1. SnPb₂S₃ (space group #59): r²SCAN unit cell volume 318.1 Å³, number of atoms in the cell 12
2. Pt₅ScGe (space group #123): r²SCAN unit cell volume (7 atoms) 112.8 Å³
3. Al₆Ni₃Pt (space group #156): EAM (force field) unit cell volume (10 atoms) 158.1 Å³
4. La2ZrO2N2 (space group I4/mmm): r²SCAN unit cell volume 221.8 Å³, number of atoms in the cell 14
5. Ga₂Cs₄H₈ClF (space group #139): vdW-DF3-opt1 unit cell volume 721.4 Å³, number of atoms in the cell 32, volume per atom 22.54 Å³
6. KScHf2O6 (space group Amm2): MACE-MPA-0 (machine-learned potential) unit cell volume (Z = 2) 281.4 Å³, volume per atom 14.07 Å³
7. ordered Ga₀.₂₅Al₀.₇₅P₀.₂₅Sb₀.₅As₀.₂₅ (space group #6): r²SCAN unit cell volume (8 atoms) 201.8 Å³, volume per atom 25.22 Å³
8. AlAgSeS (space group #9): r2SCAN+rVV10 unit cell volume 360.3 Å³, number of atoms in the cell 16